DFT results

cubic Cu16Sc6Si7 (#225); DFT-LDA; magnetic moment: 0.00 μB per formula unit
trigonal HfSc3N (#164); r2SCAN meta-GGA; magnetic moment: 0.00 μB per formula unit
orthorhombic SnSc2F8 (#65); r2SCAN+rVV10; magnetic moment: 0.00 μB per formula unit
orthorhombic neodymium tritelluride (#63); r2SCAN+D3(BJ) (remark: other calculations of this phase find no net moment); magnetic moment: 3.01 μB per formula unit
Ra3Er2O5I2 (I4/mmm); r2SCAN meta-GGA (remark: 4f moments left out); magnetic moment: 0.00 μB per formula unit
orthorhombic InNdBaO4 (#63); r2SCAN meta-GGA (remark: 4f moments left out); magnetic moment: 0.00 μB per formula unit
Sn(IO3)4 (P-1); r2SCAN+rVV10; magnetic moment: 0.00 μB per formula unit
Ga2NbO5 (Cc); r2SCAN meta-GGA; magnetic moment: 0.00 μB per formula unit
monoclinic Sb2SiO5 (#15); r2SCAN meta-GGA; magnetic moment: 0.00 μB per formula unit
half-Heusler PdMgSb; DFT (PBEsol); magnetic moment: 0.00 μB per formula unit
Cu6AlO8Cl (R-3m); r2SCAN meta-GGA; magnetic moment: 3.97 μB per formula unit
orthorhombic GaCoO3 (#63); PBE+U; magnetic moment: 0.00 μB per formula unit